First-principles data

According to r²SCAN+U, huntite-type CeFe3(BO3)4 has a largest spin moment within a sphere of 4.03 μB.
At the r²SCAN level, Nb3V4Sn2 [P-3m1] shows a largest spin moment within a sphere of 2.03 μB.
According to r²SCAN, Mn$_{12}$Y$_{2}$P$_{7}$ [P$\bar{6}$] has a largest spin moment within a sphere of 3.74 μB.
At the r²SCAN level, RuMgO$_{4}$ [Pnc2] shows a largest spin moment within a sphere of 0.84 μB, a mean spin splitting in the top 1 eV of filled states of 0.026 eV, a mean spin splitting in the bottom 1 eV of empty states of 0.031 eV, a largest spin polarisation of a current of 23 % and a best other order less best altermagnet of 32 meV per magnetic atom.
According to r²SCAN+U, FeBiSrO$_{4}$ [P2$_{1}$/m] has a largest spin moment within a sphere of 3.69 μB.
At the r²SCAN+U+rVV10 level, NiFrCl$_{3}$ [P6$_{3}$/mmc] shows a largest spin moment within a sphere of 1.67 μB and a best other order less best altermagnet of -0.2 meV per magnetic atom.
According to r²SCAN, AlWFe$_{2}$ [P4/mmm] has a largest spin moment within a sphere of 2.13 μB.
According to r²SCAN, Ir$_{4}$NiLa$_{2}$Sb$_{3}$ [P$\bar{4}$m2] has a largest spin moment within a sphere of 0.71 μB.
At the r²SCAN level, antiperovskite RhMn$_{3}$N [Pm$\bar{3}$m] shows a largest spin moment within a sphere of 3.17 μB.
According to r²SCAN, Ti$_{2}$CuSe$_{4}$ [C2/m] has a largest spin moment within a sphere of 0.39 μB.
According to r²SCAN+U, WMgBaF$_{7}$ [P2$_{1}$/c] has a largest spin moment within a sphere of 1.47 μB and a best other order less best altermagnet of -0.5 meV per magnetic atom.
According to r²SCAN+U, CrRbF$_{5}$ [Pmc2$_{1}$] has a largest spin moment within a sphere of 1.59 μB, a mean spin splitting in the top 1 eV of filled states of 0.000 eV, a mean spin splitting in the bottom 1 eV of empty states of 0.00 eV and a best other order less best altermagnet of 0.0 meV per magnetic atom.
At the r²SCAN level, hexagonal PuH$_{3}$ [P6$_{3}$/mmc] shows a largest spin moment within a sphere of 4.12 μB.
At the r²SCAN level, K3LiIrO4 [C2/c] shows a largest spin moment within a sphere of 1.18 μB and a best other order less best altermagnet of -0.8 meV per magnetic atom.
According to r²SCAN, Co$_{3}$La$_{4}$C$_{5}$ [C2/m] has a largest spin moment within a sphere of 1.38 μB.
At the r²SCAN+U+rVV10 level, Cs3CoI5 [Pnma] shows a largest spin moment within a sphere of 2.58 μB and a best other order less best altermagnet of -1.3 meV per magnetic atom.
At the r²SCAN level, AlVNb [Imma] shows a largest spin moment within a sphere of 0.77 μB.
At the r²SCAN level, RuInCa$_{2}$O$_{6}$ [P2$_{1}$/c] shows a largest spin moment within a sphere of 1.59 μB and a best other order less best altermagnet of -2.3 meV per magnetic atom.
According to r²SCAN+rVV10, C$_{12}$H$_{8}$MnN$_{4}$S$_{2}$ [C2/c] has a largest spin moment within a sphere of 4.02 μB.
According to r²SCAN, ZnTiHf$_{2}$N [P4/mmm] has a largest spin moment within a sphere of 0.33 μB.
According to r²SCAN+rVV10, Ce$_{3}$TlK$_{3}$S$_{8}$ [R$\bar{3}$m] has a largest spin moment within a sphere of 0.66 μB.
At the r²SCAN level, Mn$_{2}$MoV$_{3}$ [P4/mmm] shows a largest spin moment within a sphere of 2.81 μB.
According to r²SCAN, NaCmMo$_{2}$O$_{8}$ [I$\bar{4}$] has a largest spin moment within a sphere of 6.50 μB.
At the r²SCAN+U level, Sr2LaWO6 [P-1] shows a largest spin moment within a sphere of 0.91 μB.